Simulation summary

PBEsol gives CsSiSe3 (P-1, No. 2) a cell volume V of 315.7 Å³ and a number of atoms in the cell of 10.

r2SCAN gives yttrium ruthenium oxide (YRu2O6) (P-31m, No. 162) a cell volume V of 111.2 Å³, a number of formula units Z of 1 and a volume per atom of 12.36 Å³.

rVV10 gives intermetallic Ru11Mo (Pmm2, No. 25) a cell volume V of 171.4 Å³ and a number of atoms in the cell of 12.

LDA predicts that ordered Zr0.5Ti0.5S2 (P-4m2, No. 115) has a cell volume V (6 atoms) of 110.2 Å³.

PBEsol predicts that W2Ru5Ir (Amm2) has a cell volume V of 222.9 Å³, a number of atoms in the cell of 16 and a volume per atom of 13.93 Å³.

r2SCAN gives Li2Os2B (P63/mmc) a cell volume V (10 atoms) of 132.2 Å³.

PBEsol gives K2Ag2CuPdS4 (Cm) (remark: doubtful: the cell's symmetry or starting geometry may have kept it from a lower structure) a cell volume V (Z = 2) of 392.3 Å³ and a volume per atom of 19.61 Å³.

OFR2 predicts that cesium potassium thallium chloride (CsK2TlCl4) (P2/m, No. 10) has a cell volume V of 261.8 Å³, a number of atoms in the cell of 8 and a volume per atom of 32.73 Å³.

rev-vdW-DF2 predicts that WMoS4 (P-6m2) has a cell volume V of 107.7 Å³ and a number of formula units Z of 1.

MACE-MPA-0 (machine-learned potential) gives MgRuO3 (R3c) a cell volume V (hexagonal axes) of 318.9 Å³ and a number of formula units Z of 6.

MS2 gives molybdenum silicide (Mo3Si) (Fm-3m, No. 225) a cell volume V of 233.6 Å³ and a number of atoms in the cell of 16.

r2SCAN gives scandium molybdenum aluminum carbide (Sc2Mo2AlC3) (P63/mmc, No. 194) a cell volume V (Z = 2) of 204.8 Å³.

r2SCAN gives La21Fe8Si7C12 (Fm-3m, No. 225) a cell volume V (Z = 4) of 4212 Å³.

PET-OMat-S (machine-learned potential) predicts that TaZr2MoB8 (Pmmm) has a cell volume V (12 atoms) of 115.4 Å³ and a volume per atom of 9.615 Å³.

r2SCAN gives alpha-LiUO2(PO4) a cell volume V (Z = 4) of 473.0 Å³.

r²SCAN+U gives sodium actinium manganese oxide (NaAc3Mn2O9) (P-3m1, No. 164) a cell volume V (15 atoms) of 186.0 Å³.